Simulation summary

crystal  symmetry  theory  result
Nb2RhCo3  R-3m  PBEsol  volume of the conventional unit cell (hexagonal axes) 233.1 Å³; number of formula units Z 3; volume per atom 12.95 Å³
NiAs-type titanium monoarsenide  P6_3/mmc  PBEsol  volume of the conventional unit cell 68.32 Å³; number of atoms in the cell 4; volume per atom 17.08 Å³